DFT results

According to r2SCAN with HSE06 band edges, a Sr-on-Ba antisite (Sr_{Ba}) in Sr3BaF8 in Pm-3m (remark: Its formation energy is below zero at every Fermi level, so either the crystal takes up this defect in bulk, or a competing phase that would limit it isn't listed) has an emission width at 300 K (electron capture at charge +1) of 1.02 eV.
At the r2SCAN with HSE06 band edges level, Ga vacancy in ZnGa2GeN4 in I-42m shows an emission width at 300 K (hole capture at charge -1) of 0.35 eV.
According to r2SCAN with HSE06 band edges, interstitial O (O_{i}) in Ga2Sr3O6 in I4/mmm (remark: further charges may be stable) has an emission width at 300 K (electron capture at charge -1) of 0.61 eV.
According to r2SCAN with HSE06 band edges, Se vacancy in Cu2TiSe3 in C2/m (site 4i at 0.42 0 0.64) has an emission width at 300 K (electron capture at charge +2) of 0.20 eV.
At the r2SCAN with HSE06 band edges level, As on Sc's site in zircon-type ScAsO4 in I41/amd (remark: further charges may be stable) shows an emission width at 300 K (electron capture at charge +1) of 0.62 eV.
At the r2SCAN with HSE06 band edges level, a vacancy on the Se sublattice (V_{Se}) in Ga2SiSe in I-42d (remark: further charges may be stable) shows an emission width at 300 K (electron capture at charge +2) of 0.25 eV.
According to r2SCAN with HSE06 band edges, a vacancy on the Ag sublattice (V_{Ag}) in ZnAgNaF4 in Imma (remark: further charges may be stable) has an emission width at 300 K (electron capture at charge 0) of 0.69 eV.
According to r2SCAN with HSE06 band edges, V on Ti's site in baddeleyite-type TiO2 in P21/c has an emission width at 300 K (hole capture at charge 0) of 0.50 eV.
According to r2SCAN with HSE06 band edges, a vacancy on the S sublattice (V_{S}) in MgCu2SiSeS3 in Cm (Wyckoff site 2a, x = 0.89, y = 0, z = 0.73) (remark: further charges may be stable) has an emission width at 300 K (electron capture at charge +2) of 0.32 eV.
According to r2SCAN with HSE06 band edges, Fe on the Zr site (Fe_{Zr}) in Zr2N2Se in P63/mmc (remark: further charges may be stable) has an emission width at 300 K (electron capture at charge 0) of 0.43 eV.
At the hybrid DFT (HSE06) level, Cl on the S site (Cl_{S}) in 2H-WS2 shows an emission width at 300 K (hole capture at charge 0) of 0.36 eV.
According to hybrid DFT (HSE06), Cr on the Sc site (Cr_{Sc}) in Al7ScN8 in Cm has an emission width at 300 K (hole capture at charge 0) of 0.65 eV.
According to r2SCAN with HSE06 band edges, a Sc-on-W antisite (Sc_{W}) in WSc2O6 in P42/mnm (remark: further charges may be stable) has an emission width at 300 K (electron capture at charge -2) of 0.64 eV.
At the r2SCAN with HSE06 band edges level, N on the Ge site (N_{Ge}) in zincblende GeSi in F-43m shows an emission width at 300 K (hole capture at charge -1) of 0.24 eV.
According to r2SCAN with HSE06 band edges, Li on the Mg site (Li_{Mg}) in akimotoite (MgSiO3) in R-3 (remark: further charges may be stable) has an emission width at 300 K (electron capture at charge 0) of 0.85 eV.
According to r2SCAN with HSE06 band edges, W vacancy in ScWN3 in P21/m (remark: further charges may be stable) has an emission width at 300 K (hole capture at charge +1) of 0.53 eV.
At the r2SCAN with HSE06 band edges level, K on the Ba site (K_{Ba}) in PdDy2BaO5 in P4/mbm (remark: further charges may be stable) shows an emission width at 300 K (electron capture at charge 0) of 0.53 eV.
According to r2SCAN+rVV10 with HSE06 band edges, a Se-on-In antisite (Se_{In}) in In2TeSe4 in I4/m (remark: further charges may be stable) has an emission width at 300 K (electron capture at charge 0) of 0.32 eV.
According to r2SCAN with HSE06 band edges, Er vacancy in NaErS2 in R-3m (remark: further charges may be stable) has an emission width at 300 K (electron capture at charge -2) of 0.43 eV.
At the r2SCAN with HSE06 band edges level, a vacancy on the F sublattice (V_{F}) in burpalite (ZrCaNa2Si2O7F2) (reduced coordinates (0.13, 0.61, 0.52), position 4e) (remark: further charges may be stable) shows an emission width at 300 K (hole capture at charge 0) of 0.69 eV.
At the r2SCAN with HSE06 band edges level, Mn on the Al site (Mn_{Al}) in Al2Se3 in Cc (Wyckoff site 4a, x = 0, y = 0.07, z = 0) shows an emission width at 300 K (electron capture at charge 0) of 0.31 eV.
According to r2SCAN with HSE06 band edges, Li on the Sr site (Li_{Sr}) in SrBa2O3 in Immm has an emission width at 300 K (electron capture at charge 0) of 0.49 eV.
At the r2SCAN with HSE06 band edges level, O vacancy in LaAgOTe in P4/nmm (remark: further charges may be stable) shows an emission width at 300 K (hole capture at charge 0) of 0.29 eV.
At the r2SCAN with HSE06 band edges level, S on the F site (S_{F}) in NaYPO4F in C2/m (remark: further charges may be stable) shows an emission width at 300 K (electron capture at charge 0) of 0.75 eV.